- MgInPuCl$_6$ [P-31c]: r²SCAN+rVV10 shifted to the HSE06 gap long-wavelength refractive index 1.75, high-frequency dielectric constant 3.07, refractive index at 589 nm 1.78, optical anisotropy Δn in the long-wavelength limit 0.024, birefringence at a wavelength of 589 nm 0.025, ν$_d$ 33
- Ba$_2$MgB$_2$S$_6$ [C2/m], (20-1) surface, terminated by S over B, from the bulk band edges: HSE06 hybrid DFT surface IP 6.0 eV
- Ba$_6$Os$_2$ON$_6$ [R-3], (10-11) surface, terminated by N over Ba and OsN: r2SCAN meta-GGA work function 1.8 eV
- Hf3Zr3In2 [Pmmm]: r2SCAN meta-GGA (remark: metallic, and in good metals electrons carry most of the heat) B/G 1.74, v$_l$ 4.33 km s⁻¹, shear-wave speed c$_s$ 2.47 km s⁻¹, average sound velocity 2.75 km s⁻¹, Debye temperature 292 K, minimum lattice thermal conductivity κ$_{min}$ 0.66 W/(m·K)
- AgCr2Se4 [Fd-3m]: r2SCAN meta-GGA volume scaling exponent of the magnetic moment 0.63, B 71.9 GPa
- GdTa3O9 [C2/m]: r2SCAN meta-GGA Néel temperature 0.62 K, MFA critical temperature T$_c$ 2.0 K, paramagnetic Curie–Weiss temperature -2.1 K, magnon bandwidth W 0.15 meV, spin-wave velocity along the fastest direction 0.084 km s⁻¹, minimum magnon velocity v$_{min}$ 0.02 km s⁻¹
- Ba3In2As4 [C2/c], at 300 K: r²SCAN+rVV10 frequency below which phonons contribute 50% of κ$_L$ in 100 nm grains 33 cm⁻¹, frequency below which phonons contribute 90% of κ$_L$ in 100 nm grains 93 cm⁻¹
- Pb$_3$SnHg$_2$Te$_6$ [Cmmm]: r2SCAN meta-GGA calculated energy band gap 0.0 eV
- CaNi2Si2 [I4/mmm]: r2SCAN meta-GGA mean onsite force constant of the calcium atoms 98 N/m, mean onsite force constant of the nickel atoms 135 N/m, mean onsite force constant of the silicon atoms 161 N/m
- BaCaMnS$_3$ [Pnma]: r2SCAN meta-GGA enthalpy of formation -2.0 eV per atom
- hafnium zirconate [Pc], Sc$_\text{Hf}$–Ga$_\text{Hf}$ pair, an ordered alloy: PBE0 (remark: the host may rearrange around Ga_Hf–Sc_Hf(0)) (2-/0) transition level above the valence band 1.67 eV
- gold(III) phosphate [I-4]: r2SCAN meta-GGA EFG tensor eigenvalue V$_{zz}$ for P 0.29 ×10²¹ V/m², η of the EFG at P 0.00, EFG tensor eigenvalue V$_{zz}$ for O 13.5 ×10²¹ V/m², η of the EFG at O 0.73, O NQCC (absolute value) 8.36 MHz, highest O NQR frequency 2.31 MHz
- amorphous Sb12Te49Se39: r²SCAN+rVV10 (remark: a learned potential made the glass; this method failed its lab check; its conductivities tend to be low) Allen–Feldman κ at 600 K 0.144 W/(m·K)
- Nd$_5$Co$_{21}$B$_4$ [P6/mmm]: r2SCAN meta-GGA DOS(E$_F$) 0.75 per eV per atom
- HgInSeBr [P3m1]: r²SCAN+rVV10 ΔE(VB1–VB2) 0.67 eV
- C20H17N3O3 [P1]: r²SCAN+rVV10 electron effective mass m$_n$* (density of states) 12 m_e, effective density of states for electrons at room temperature 1.1e+21 per cm³, energy offset of the second conduction band from the first 0.76 eV, m$_{dh}$* 18 m_e, N$_v$ at room temperature 2e+21 per cm³, ΔE(VB1–VB2) 0.26 eV
- LaOs$_2$Si$_2$ [I4/mmm]: PBEsol + SOC (1/ρ)(dρ/dT) at room temperature 0.37 % per K, resistivity ρ at T = 77 K 3.4 μΩ cm, 8 nm wire resistivity at room temperature along the best of three axes 22 μΩ cm, current-weighted carrier mean free path ℓ (300 K) 7.6 nm, transport relaxation time τ$_{tr}$ (Drude model, 300 K) 14 fs, electronic heat conductivity λ$_e$ at room temperature by the Wiedemann–Franz–Lorenz law 35 W/(m·K)
- orthorhombic perovskite SrTcO$_3$ [Pnma]: r2SCAN meta-GGA magnetic moment per atom 0.0 Bohr magnetons per atom
- MgSb2 [Immm]: r²SCAN+rVV10 DOS at E$_F$ with SOC 0.37 per eV per atom
- ThMg$_3$Rh$_4$ [R-3m]: r2SCAN meta-GGA Th 6d contribution to N(E$_F$) in states per eV per Th atom 0.30, Th 5f contribution to N(E$_F$) in states per eV per Th atom 0.068, Rh 4d contribution to N(E$_F$) in states per eV per Rh atom 0.28
- RbCeSe$_4$ [P4/nbm]: r²SCAN+rVV10 magnetic moment per atom 0.2 Bohr magnetons per atom
- La$_2$MnPd$_3$Sn$_4$ [P-4m2]: r2SCAN meta-GGA La 5d contribution to N(E$_F$) in states per eV per La atom 0.53, La 4f contribution to N(E$_F$) in states per eV per La atom 0.087, Mn 3d contribution to N(E$_F$) in states per eV per Mn atom 0.39, Pd 4d contribution to N(E$_F$) in states per eV per Pd atom 0.20, Sn 5s contribution to N(E$_F$) in states per eV per Sn atom 0.044, Sn 5p contribution to N(E$_F$) in states per eV per Sn atom 0.34
- Pd$_4$Ni$_2$Si$_7$Ge [Cm]: HSE12s (remark: doubtful: it includes the strain energy of another functional's geometry) formation energy referenced to the R-3m phases of Pd$_2$NiGe$_4$ and Pd$_2$NiSi$_4$ -0.219 meV per atom
- chalcopyrite copper aluminum sulfide: DFT-LDA enthalpy of formation -0.9 eV per atom